First-principles data

With PBEsol+DMFT, we obtain for Co21Ga2B6 (Fm-3m) (at 2 GPa) an electronic heat capacity coefficient of 216.19 mJ/(mol K²). With r2SCAN+rVV10, we obtain for BiLa6As2P3 (No. 12) an energy above the convex hull of 30 meV atom⁻¹, a cohesive energy (E_coh) of 5.43 eV atom⁻¹, a density of states at the Fermi level of 0.05 per eV per atom, a γ_bare of 1.6 mJ/(mol K²), a crystal density of 6.01 g/cc and a formation energy with SOC of -1.712 eV atom⁻¹. With PBEsol+DMFT, we obtain for TaZrCrRu (P4mm) an electronic heat capacity coefficient of 11.544 mJ/(mol K²). With r2SCAN, we obtain for IrRuMg4Ge2 (No. 187) an energy above the convex hull of 27 meV atom⁻¹, a cohesive energy (E_coh) of 3.89 eV atom⁻¹, a density of states at the Fermi level of 0.51 per eV per atom, a γ_bare of 9.68 mJ/(mol K²), a crystal density of 6.40 g/cc and a formation energy with SOC of -0.385 eV atom⁻¹. Calculations on a-Si0.59Al0.25La0.16O1.154N0.427 with r2SCAN+rVV10 (remark: a learned potential made the glass) yield a vibrational entropy at 300 K of 1.76 k_B per atom and a zero-point energy of 95.3 meV atom⁻¹. With r2SCAN, we obtain for Zn3Rh4Nb2 (No. 12) an energy above the convex hull of 55 meV atom⁻¹, a cohesive energy (E_coh) of 4.84 eV atom⁻¹, a density of states at the Fermi level of 0.38 per eV per atom, a γ_bare of 8.19 mJ/(mol K²) and a crystal density of 10.11 g/cc. Calculations on Hg2AgRb2Cl8 (No. 12) with r2SCAN+rVV10 yield a lattice vibrational entropy at 50 K of 122 J/(mol K), a lattice vibrational entropy at 100 K of 264 J/(mol K), a lattice vibrational entropy at 200 K of 454 J/(mol K), a lattice vibrational entropy at 298 K of 575 J/(mol K), a lattice vibrational entropy at 600 K of 796 J/(mol K) and a lattice vibrational entropy at 1000 K of 961 J/(mol K). Calculations on Au2Cu4Pt3 (No. 12) with r2SCAN yield an energy above the convex hull of 44 meV atom⁻¹, a cohesive energy (E_coh) of 4.48 eV atom⁻¹, a density of states at the Fermi level of 0.35 per eV per atom, a γ_bare of 7.38 mJ/(mol K²), a crystal density of 16.05 g/cc and a formation energy with SOC of -0.097 eV atom⁻¹. Calculations on Fr2AgCmCl6 (No. 225) with r2SCAN+rVV10 yield a lattice vibrational entropy at 50 K of 1.42 k_B per atom, a lattice vibrational entropy at 100 K of 2.89 k_B per atom, a lattice vibrational entropy at 200 K of 4.71 k_B per atom, a lattice vibrational entropy at 298 K of 5.86 k_B per atom, a lattice vibrational entropy at 600 K of 7.93 k_B per atom and a lattice vibrational entropy at 1000 K of 9.44 k_B per atom. Calculations on Al2Ti (No. 180) with PBEsol+DMFT yield an electronic heat capacity coefficient of 10.497 mJ/(mol K²). With PBEsol+DMFT, we obtain for Zn3NiAl4 (No. 123) an electronic heat capacity coefficient of 7.296 mJ/(mol K²). With r2SCAN, we obtain for BiInSr4 (No. 59) an energy above the convex hull of 54 meV atom⁻¹, a cohesive energy (E_coh) of 2.63 eV atom⁻¹, a density of states at the Fermi level of 0.11 per eV per atom, a γ_bare of 1.50 mJ/(mol K²), a crystal density of 4.96 g/cc and a formation energy with SOC of -0.641 eV atom⁻¹. Calculations on SrMg2CrN4 (Pmn21) with r2SCAN yield a Cv (T = 50 K) of 19.2 J/(mol K), a Cv (T = 100 K) of 53.6 J/(mol K), a Cv (T = 200 K) of 112.0 J/(mol K), a Cv (T = 298 K) of 144.8 J/(mol K), a Cv (T = 600 K) of 181.6 J/(mol K) and a Cv (T = 1000 K) of 192.8 J/(mol K). Calculations on CoMoTa (No. 46) with r2SCAN yield an energy above the convex hull of 108 meV atom⁻¹, a cohesive energy (E_coh) of 6.16 eV atom⁻¹, a density of states at the Fermi level of 1.00 per eV per atom, a γ_bare of 7.08 mJ/(mol K²), a crystal density of 12.75 g/cc and a formation energy with SOC of -0.059 eV atom⁻¹. Calculations on MoON (No. 109) with a learned potential, harmonic, at constant volume, without any electrons' part, on a structure that the potential relaxed and DFT didn't yield a constant-volume heat capacity CV at 298 K (MLIP, harmonic approximation) of 54.6 J/(mol K). Calculations on VTi3C2P2 (No. 156) with PBEsol+DMFT yield an electronic heat capacity coefficient of 10.752 mJ/(mol K²). Calculations on Ni5Ag2 (No. 139) with PBEsol+DMFT yield an electronic heat capacity coefficient of 120.26 mJ/(mol K²). With PBEsol+DMFT, we obtain for Y2TiAg6 (P6/mmm) an electronic heat capacity coefficient of 24.453 mJ/(mol K²). With r2SCAN, we obtain for Nb3TiC4 (No. 65) an energy above the convex hull of 1 meV atom⁻¹, a cohesive energy (E_coh) of 7.55 eV atom⁻¹, a density of states at the Fermi level of 0.36 per eV per atom, a γ_bare of 6.72 mJ/(mol K²) and a crystal density of 7.08 g/cc. Calculations on Ni3SiS4 (C2) with r2SCAN yield an energy above the convex hull of 75 meV atom⁻¹, a cohesive energy (E_coh) of 4.30 eV atom⁻¹, a density of states at the Fermi level of 0.21 per eV per atom, a γ_bare of 3.92 mJ/(mol K²) and a crystal density of 4.14 g/cc. With r2SCAN, we obtain for ordered Ba0.5Sr0.5Ni (No. 38) an energy above the convex hull of 108 meV atom⁻¹, a cohesive energy (E_coh) of 3.21 eV atom⁻¹, a density of states at the Fermi level of 0.53 per eV per atom, a γ_bare of 2.52 mJ/(mol K²) and a crystal density of 5.12 g/cc. Calculations on InTi4O2S (No. 187) (on the lattice of Ti4InN2S) with PBEsol+DMFT yield an electronic heat capacity coefficient of 19.752 mJ/(mol K²). Calculations on Au4CuSc (No. 123) with r2SCAN yield an energy above the convex hull of 89 meV atom⁻¹, a cohesive energy (E_coh) of 4.00 eV atom⁻¹, a density of states at the Fermi level of 0.34 per eV per atom, a γ_bare of 4.80 mJ/(mol K²), a crystal density of 14.47 g/cc and a formation energy with SOC of -0.408 eV atom⁻¹. With r2SCAN, we obtain for Sc8CoGa2 (C2/m) an energy above the convex hull of 77 meV atom⁻¹, a cohesive energy (E_coh) of 4.18 eV atom⁻¹, a density of states at the Fermi level of 0.80 per eV per atom, a γ_bare of 20.8 mJ/(mol K²) and a crystal density of 4.05 g/cc.